AgNbO8P2 (C2/m); r2SCAN meta-GGA; Fröhlich polaron constant α of conduction electrons 4.22; polaronic binding energy of a conduction electron 301 meV; ⟨ħω_LO⟩ 71 meV
CaO6TeTi (P312); r2SCAN meta-GGA; Fröhlich polaron constant α of conduction electrons 2.66; polaronic binding energy of a conduction electron 193 meV; polaron effective mass m*_p (electron) 1.6 m0; dimensionless Fröhlich hole–phonon coupling constant 6.60; ⟨ħω_LO⟩ 72 meV
RuSi4P4 (P1); r2SCAN meta-GGA; Fröhlich polaron constant α of conduction electrons 0.163; polaronic binding energy of a conduction electron 7.1 meV; polaron effective mass m*_p (electron) 0.40 m0; dimensionless Fröhlich hole–phonon coupling constant 0.265; polaron binding energy E_p (holes) 12 meV; polaron effective mass m_p* (holes) 1.2 m0
S2SeZn3 (Cc); r2SCAN meta-GGA; Fröhlich polaron constant α of conduction electrons 0.479; polaronic binding energy of a conduction electron 18 meV; polaron effective mass m*_p (electron) 0.19 m0; dimensionless Fröhlich hole–phonon coupling constant 0.996; polaron binding energy E_p (holes) 39 meV; ⟨ħω_LO⟩ 38 meV
normal spinel Cl4Li2Zn; r2SCAN meta-GGA; Fröhlich polaron constant α of conduction electrons 2.56; polaronic binding energy of a conduction electron 110 meV; polaron effective mass m*_p (electron) 0.72 m0; dimensionless Fröhlich hole–phonon coupling constant 6.24; ⟨ħω_LO⟩ 41 meV
ZrW2O8 (zirconium tungsten oxide) (Pmn21); r2SCAN meta-GGA; Fröhlich polaron constant α of conduction electrons 2.94; polaronic binding energy of a conduction electron 200 meV; polaron effective mass m*_p (electron) 1.6 m0; dimensionless Fröhlich hole–phonon coupling constant 6.12; ⟨ħω_LO⟩ 66 meV
LaY2ScSe6 (lanthanum yttrium scandium selenide) (R3); r2SCAN+rVV10 and r2SCAN; Fröhlich polaron constant α of conduction electrons 2.23; polaronic binding energy of a conduction electron 67 meV; polaron effective mass m*_p (electron) 2.0 m0; dimensionless Fröhlich hole–phonon coupling constant 1.59; polaron binding energy E_p (holes) 48 meV; polaron effective mass m_p* (holes) 0.85 m0
Sr2InAlO5 (strontium indium aluminum oxide) (Cmc21); r2SCAN meta-GGA; Fröhlich polaron constant α of conduction electrons 1.78; polaronic binding energy of a conduction electron 112 meV; polaron effective mass m*_p (electron) 0.51 m0; ⟨ħω_LO⟩ 61 meV
BaZrTeO6 (P-31c); r2SCAN meta-GGA; Fröhlich polaron constant α of conduction electrons 3.38; polaronic binding energy of a conduction electron 180 meV; polaron effective mass m*_p (electron) 1.7 m0; ⟨ħω_LO⟩ 53 meV
O6SrTeTi (P312); r2SCAN meta-GGA; Fröhlich polaron constant α of conduction electrons 2.94; polaronic binding energy of a conduction electron 191 meV; polaron effective mass m*_p (electron) 1.8 m0; dimensionless Fröhlich hole–phonon coupling constant 7.60; ⟨ħω_LO⟩ 65 meV
BaLaCuSe3 (barium lanthanum copper selenide) (Pnma); r2SCAN+rVV10 and r2SCAN; Fröhlich polaron constant α of conduction electrons 1.60; polaronic binding energy of a conduction electron 36 meV; polaron effective mass m*_p (electron) 0.86 m0; dimensionless Fröhlich hole–phonon coupling constant 1.95; polaron binding energy E_p (holes) 44 meV; polaron effective mass m_p* (holes) 1.5 m0
Y3TaO7 (yttrium tantalum oxide) (P-1); r2SCAN meta-GGA; Fröhlich polaron constant α of conduction electrons 4.34; polaronic binding energy of a conduction electron 331 meV; ⟨ħω_LO⟩ 71 meV
LiSrB3S6 (Cc); r2SCAN meta-GGA; Fröhlich polaron constant α of conduction electrons 3.64; polaronic binding energy of a conduction electron 116 meV; polaron effective mass m*_p (electron) 5.5 m0; dimensionless Fröhlich hole–phonon coupling constant 3.45; polaron binding energy E_p (holes) 108 meV; polaron effective mass m_p* (holes) 4.3 m0
SrTiV2O8 (strontium titanium vanadium oxide) (C2/m); r2SCAN meta-GGA; Fröhlich polaron constant α of conduction electrons 3.32; polaronic binding energy of a conduction electron 239 meV; polaron effective mass m*_p (electron) 3.0 m0; dimensionless Fröhlich hole–phonon coupling constant 4.61; polaron binding energy E_p (holes) 348 meV; ⟨ħω_LO⟩ 70 meV
wurtsalt N2ZnZr; r2SCAN meta-GGA; Fröhlich polaron constant α of conduction electrons 2.06; polaronic binding energy of a conduction electron 156 meV; dimensionless Fröhlich hole–phonon coupling constant 1.05; polaron binding energy E_p (holes) 79 meV; polaron effective mass m_p* (holes) 0.78 m0
CdZnSe2 (Cm); r2SCAN+rVV10 and r2SCAN; Fröhlich polaron constant α of conduction electrons 0.374; polaronic binding energy of a conduction electron 10 meV; polaron effective mass m*_p (electron) 0.12 m0; dimensionless Fröhlich hole–phonon coupling constant 0.809; polaron binding energy E_p (holes) 23 meV; ⟨ħω_LO⟩ 28 meV
AsBeCsO4 (Pna21); r2SCAN meta-GGA; Fröhlich polaron constant α of conduction electrons 2.78; polaronic binding energy of a conduction electron 141 meV; polaron effective mass m*_p (electron) 0.86 m0; dimensionless Fröhlich hole–phonon coupling constant 8.07; ⟨ħω_LO⟩ 49 meV
ordered In0.75Al0.25P (P-43m); r2SCAN meta-GGA; Fröhlich polaron constant α of conduction electrons 0.178; polaronic binding energy of a conduction electron 7.8 meV; polaron effective mass m*_p (electron) 0.15 m0; dimensionless Fröhlich hole–phonon coupling constant 0.393; polaron binding energy E_p (holes) 17 meV
K3GeSe3 (C2/m); r2SCAN+rVV10 and r2SCAN; Fröhlich polaron constant α of conduction electrons 2.41; polaronic binding energy of a conduction electron 49 meV; polaron effective mass m*_p (electron) 0.98 m0; ⟨ħω_LO⟩ 20 meV
GeHg2O4 (Fddd); r2SCAN meta-GGA; Fröhlich polaron constant α of conduction electrons 1.66; polaronic binding energy of a conduction electron 67 meV; polaron effective mass m*_p (electron) 0.57 m0; ⟨ħω_LO⟩ 40 meV
SrLaGa3O7 (strontium lanthanum gallium oxide) (Cmm2); r2SCAN meta-GGA; Fröhlich polaron constant α of conduction electrons 2.19; polaronic binding energy of a conduction electron 120 meV; polaron effective mass m*_p (electron) 0.61 m0; dimensionless Fröhlich hole–phonon coupling constant 5.00; polaron binding energy E_p (holes) 285 meV; ⟨ħω_LO⟩ 53 meV
Cl4SSm2 (C2/c); r2SCAN meta-GGA; Fröhlich polaron constant α of conduction electrons 4.24; polaronic binding energy of a conduction electron 134 meV; ⟨ħω_LO⟩ 30 meV
Cu2ZnGeTeS3 (Cm); r2SCAN meta-GGA; Fröhlich polaron constant α of conduction electrons 0.163; polaronic binding energy of a conduction electron 5.4 meV; polaron effective mass m*_p (electron) 0.14 m0; dimensionless Fröhlich hole–phonon coupling constant 0.340; polaron binding energy E_p (holes) 11 meV; ⟨ħω_LO⟩ 33 meV
Ca3SnSe4 (calcium tin selenide) (P4/mmm); r2SCAN+rVV10 and r2SCAN; Fröhlich polaron constant α of conduction electrons 0.968; polaronic binding energy of a conduction electron 18 meV; polaron effective mass m*_p (electron) 0.15 m0; dimensionless Fröhlich hole–phonon coupling constant 0.894; polaron binding energy E_p (holes) 17 meV; polaron effective mass m_p* (holes) 0.13 m0